Calculations on WO2I2 [Imm2] with r2SCAN+D4 yield a calculated band gap Eg of 0.31 eV.
Calculations on CaB2N2H10 [C2] with r2SCAN+rVV10 yield a formation energy from the elements of -0.50 eV atom⁻¹.